Calculated properties

Calculations on Rb2BrCl5 in P21/m with DFT (r2SCAN) yield a pressure coefficient of the mean refractive index of 57.61 10⁻³ per GPa, a maximum stress-optic coefficient of 89.92 per TPa, a highest AO figure of merit for longitudinal acoustic waves of 125.93 10⁻¹⁵ s³/kg and a maximum Brillouin figure of merit n⁷p²/(ρv) of 1511 10⁻⁹ m² s/kg.